Y2Mg2Ru (I4/mmm) by r2SCAN meta-GGA => Y 4d orbital occupancy per atom 2.2, centre of gravity of the occupied Y 4d states with respect to the Fermi energy -1.75 eV, Ru 4d orbital occupancy per atom 7.5, centre of gravity of the occupied Ru 4d states with respect to the Fermi energy -1.87 eV
LaPt4GaAl2 (R-3m) by r2SCAN meta-GGA => lanthanum 5d density of states at the Fermi energy per eV per lanthanum atom 0.32, lanthanum 4f density of states at the Fermi energy per eV per lanthanum atom 0.050, platinum 5d density of states at the Fermi energy per eV per platinum atom 0.11, gallium 4s density of states at the Fermi energy per eV per gallium atom 0.038, gallium 4p density of states at the Fermi energy per eV per gallium atom 0.20, aluminum 3p density of states at the Fermi energy per eV per aluminum atom 0.22